First-principles data

crystal; space group; method; result
CrIr5RhPd; P4/mmm; PET-OMat-S (machine-learned potential); "conventional cell volume 113.1 Å³; number of formula units Z 1; volume per atom 14.14 Å³"
Mg3ZnO4; Pm-3m; GGA-PBE; "conventional cell volume 78.18 Å³; number of formula units Z 1"
Ba4SeSH4; Cmmm; vdW-DF3-opt2; conventional cell volume (Z = 2) 463.0 Å³
LiN3; C2/m; vdW-DF2; "conventional cell volume 89.76 Å³; number of atoms in the cell 8"